Computed values

[DFT-PBEsol] Co6AlGa (No. 123), +1.5% biaxial strain parallel to (110): average DOS within approximately ±0.2 eV of the Fermi level = 1.458 states/eV per atom, spin polarization near EF = -73.02 %, highest spin magnetic moment among all atomic sites = 1.555 μB, average in-plane stress (tensile positive) = 4.094 GPa
[DFT-r2SCAN] GdY2Zn6Al6 (Fmmm): ΔEf = -0.47 eV atom⁻¹
[PET-OMat-S (machine-learned potential)] HfMnCoGe (No. 216): atomic volume = 13.5 Å3/atom
[r2SCAN+rVV10] Cs3H2I (P-3m1): atomic volume = 38.7 Å3/atom
[r2SCAN+U] Fr2NiF5 (No. 123): mean Bader basin volume V_Bader of Fr = 38.4 Å^3, mean Bader basin volume V_Bader of Ni = 7.2 Å^3, mean Bader basin volume V_Bader of F = 14.7 Å^3
[MACE-MPA-0 (machine-learned potential)] LiMgRhH6 (No. 216): atomic volume = 7.9 Å3/atom
[HSE06+SOC] ZnxCd1−xSe (x = 0.9375)/HgxMg1−xS (x = 0.0625) heterojunction grown on ZnS0.5Se0.5(001): CBO (second layer relative to the first layer) = 0.111 eV, VBO (first layer relative to the second layer) = 1.423 eV, computed band gap of the first layer = 2.227 eV, computed band gap of the second layer = 3.761 eV
[DFT-r2SCAN] CaLa5Au6 (No. 71): reflectivity for light of wavelength 450 nm = 43 %, reflectivity for light of wavelength 550 nm = 67 %, reflectivity for light of wavelength 633 nm = 61 %, reflectivity for light of wavelength 650 nm = 59 %